{"formula": "TiW7", "sg": "P4/mmm", "xc": "r²SCAN", "mean phonon frequency ⟨ω⟩ for Ti atoms [cm-1]": 287, "mean phonon frequency ⟨ω⟩ for W atoms [cm-1]": 163}
{"formula": "A15 Mo₃Ge", "sg": "Pm3̄n", "xc": "r²SCAN", "mean phonon frequency ⟨ω⟩ for Mo atoms [cm-1]": 197, "mean phonon frequency ⟨ω⟩ for Ge atoms [cm-1]": 195}
{"formula": "Ag₃Zn₄F₁₂ (silver zinc fluoride)", "sg": "Im3̄", "xc": "r²SCAN", "average phonon frequency [cm-1]": 212, "Debye temperature Θ_D based on the mean phonon frequency ⟨ω⟩ [K]": 407, "largest frequency gap in the phonon band structure [cm-1]": 0, "ZPVE [meV/atom]": 39.5, "constant-volume specific heat capacity at 298 K [J/(g K)]": 0.524}
{"formula": "WMoSe₂S₂", "sg": "P3m1", "xc": "r2SCAN+rVV10", "mean phonon frequency ⟨ω⟩ for W atoms [cm-1]": 172, "mean phonon frequency ⟨ω⟩ for Mo atoms [cm-1]": 240, "mean phonon frequency ⟨ω⟩ for Se atoms [cm-1]": 201, "mean phonon frequency ⟨ω⟩ for S atoms [cm-1]": 320}
{"formula": "Ca₂CoF₆ (calcium cobalt fluoride)", "sg": "P2₁/c", "xc": "r2SCAN+U", "mean phonon frequency ⟨ω⟩ for Ca atoms [cm-1]": 222, "mean phonon frequency ⟨ω⟩ for Co atoms [cm-1]": 227, "mean phonon frequency ⟨ω⟩ for F atoms [cm-1]": 272}
{"formula": "MnP₂O₈", "sg": "C2/c", "xc": "r2SCAN+U", "mean phonon frequency ⟨ω⟩ for Mn atoms [cm-1]": 350, "mean phonon frequency ⟨ω⟩ for P atoms [cm-1]": 629, "mean phonon frequency ⟨ω⟩ for O atoms [cm-1]": 523}
{"formula": "BaGd₂PdO₅ (barium gadolinium palladium oxide)", "sg": "P4/mbm", "xc": "r²SCAN", "mean phonon frequency ⟨ω⟩ for Ba atoms [cm-1]": 97, "mean phonon frequency ⟨ω⟩ for Gd atoms [cm-1]": 136, "mean phonon frequency ⟨ω⟩ for Pd atoms [cm-1]": 212, "mean phonon frequency ⟨ω⟩ for O atoms [cm-1]": 372}
{"formula": "Cu2ZrTeSeS", "sg": "C2/m", "xc": "r²SCAN", "average phonon frequency [cm-1]": 159, "Debye temperature Θ_D based on the mean phonon frequency ⟨ω⟩ [K]": 305, "largest frequency gap in the phonon band structure [cm-1]": 79, "ZPVE [meV/atom]": 29.6, "constant-volume specific heat capacity at 298 K [J/(g K)]": 0.309}
{"formula": "Cu7Ag", "sg": "P4/mmm", "xc": "r²SCAN", "mean phonon frequency ⟨ω⟩ for Cu atoms [cm-1]": 162, "mean phonon frequency ⟨ω⟩ for Ag atoms [cm-1]": 143}
{"formula": "Cu₂CdSiSe₄", "sg": "Pmn2₁", "xc": "r²SCAN", "mean phonon frequency ⟨ω⟩ for Cu atoms [cm-1]": 116, "mean phonon frequency ⟨ω⟩ for Cd atoms [cm-1]": 95, "mean phonon frequency ⟨ω⟩ for Si atoms [cm-1]": 351, "mean phonon frequency ⟨ω⟩ for Se atoms [cm-1]": 159}
{"formula": "strontium hypophosphite (Sr(H₂PO₂)₂)", "sg": "C2/c", "xc": "r2SCAN+rVV10", "mean phonon frequency ⟨ω⟩ for Sr atoms [cm-1]": 137, "mean phonon frequency ⟨ω⟩ for H atoms [cm-1]": 1406, "mean phonon frequency ⟨ω⟩ for P atoms [cm-1]": 505, "mean phonon frequency ⟨ω⟩ for O atoms [cm-1]": 457}
{"formula": "C₁₀H₈Cl₂MnN₂", "sg": "Pban", "xc": "r2SCAN+rVV10", "mean phonon frequency ⟨ω⟩ for N atoms [cm-1]": 714, "mean phonon frequency ⟨ω⟩ for H atoms [cm-1]": 1673, "mean phonon frequency ⟨ω⟩ for Mn atoms [cm-1]": 159, "mean phonon frequency ⟨ω⟩ for C atoms [cm-1]": 862, "mean phonon frequency ⟨ω⟩ for Cl atoms [cm-1]": 157}
{"formula": "AgIrCl₆ (silver iridium chloride)", "sg": "C2", "xc": "r2SCAN+rVV10", "average phonon frequency [cm-1]": 177, "Debye temperature Θ_D based on the mean phonon frequency ⟨ω⟩ [K]": 340, "largest frequency gap in the phonon band structure [cm-1]": 32, "ZPVE [meV/atom]": 33.0, "constant-volume specific heat capacity at 298 K [J/(g K)]": 0.361}
{"formula": "K₂VAs₂ (potassium vanadium arsenide)", "sg": "Ibam", "xc": "r2SCAN+rVV10", "average phonon frequency [cm-1]": 146, "Debye temperature Θ_D based on the mean phonon frequency ⟨ω⟩ [K]": 281, "largest frequency gap in the phonon band structure [cm-1]": 12, "ZPVE [meV/atom]": 27.2, "constant-volume specific heat capacity at 298 K [J/(g K)]": 0.424}
{"formula": "RaAc₂PtO₅ (radium actinium platinum oxide)", "sg": "P4/mbm", "xc": "r²SCAN", "mean phonon frequency ⟨ω⟩ for Ra atoms [cm-1]": 63, "mean phonon frequency ⟨ω⟩ for Pt atoms [cm-1]": 148, "mean phonon frequency ⟨ω⟩ for Ac atoms [cm-1]": 109, "mean phonon frequency ⟨ω⟩ for O atoms [cm-1]": 349}
{"formula": "ruthenium dioxide (RuO₂)", "sg": "Pa3̄", "xc": "r²SCAN", "mean phonon frequency ⟨ω⟩ for Ru atoms [cm-1]": 256, "mean phonon frequency ⟨ω⟩ for O atoms [cm-1]": 509}